Calculated properties

Formula	Symmetry	Method	Result
NbF5	I4/m	PBE+D3(BJ)	cell volume 181.9 Å³; number of formula units Z 2
PdNiGeSi	Pm	PET-OMat-S (machine-learned potential)	cell volume (8 atoms) 114.9 Å³; volume per atom 14.36 Å³